First-principles data

Co4NiSi10 [C2/m] / PBE / cell volume (Z = 2) 386.7 Å³ / volume per atom 12.89 Å³
Zn3CdSe4 [Amm2, orthorhombic] / HSE06 / cell volume V 412.9 Å³ / number of formula units Z 2
Y2CN2O2 [P-3m1] / PET-MAD-S 1.6 (machine-learned potential) / cell volume V 97.59 Å³ / number of formula units Z 1
ZrSeTe [P3m1] / PBE+D3(BJ) / cell volume V 238.6 Å³ / number of atoms in the cell 9 / volume per atom 26.51 Å³
Sr2CoH5 [I4mm, tetragonal] / MACE-MPA-0 (machine-learned potential) / unit-cell volume 205.3 Å³ / number of atoms in the cell 16
MgYAlPb2 [P3m1, trigonal] / WC / cell volume V 133.9 Å³ / number of formula units Z 1 / volume per atom 26.78 Å³
SiSSe [Ima2, orthorhombic] / PBEsol+D3 (remark: doubtful: it relaxed to a cell whose proportions differ from the given one's by over 8%) / conventional cell volume 294.3 Å³ / number of atoms in the cell 12
InSn3 [I-42d, tetragonal] / r2SCAN+rVV10 / volume of the unit cell 438.4 Å³ / number of atoms in the cell 16
SrPbBi4O8 [Cm, monoclinic] / rev-vdW-DF2 / unit cell volume 506.8 Å³ / number of atoms in the cell 28
C24H15F6O8PSe8 [P-1, triclinic] / SevenNet-l3i5+D3(BJ) (machine-learned potential) / unit cell volume (62 atoms) 760.4 Å³ / volume per atom 12.26 Å³
HgBe4I10 [C2/m, monoclinic] / r2SCAN / conventional cell volume (30 atoms) 1183 Å³ / volume per atom 39.44 Å³
Li2BeF4 (FLiBe) [Fd-3m, cubic] / r2SCAN+rVV10 / cell volume V 454.7 Å³ / number of atoms in the cell 56
O3-NaVS2 [R-3m] / PET-OMat-S (machine-learned potential) (remark: not the ground state) / conventional cell volume (hexagonal axes, 12 atoms) 219.4 Å³
NaMgSb [F-43m, cubic] / PBEsol / cell volume V (Z = 4) 331.4 Å³
CsCl-type ScAu / PET-MAD (a learned potential that was trained on r2SCAN), at its own relaxed structure and not DFT's / unit-cell volume 39.10 Å³ / number of formula units Z 1 / volume per atom 19.55 Å³
Ni4GaSb12 [Im-3, cubic] / r2SCAN / volume of the unit cell 784.4 Å³ / number of atoms in the cell 34